First-principles data

Q: What does DFT (r2SCAN) give for Cd7S2Se2Te3 [R3m]?
A: The unit-cell volume (hexagonal axes) is 1278 Å³, the number of formula units Z is 3 and the volume per atom is 30.43 Å³.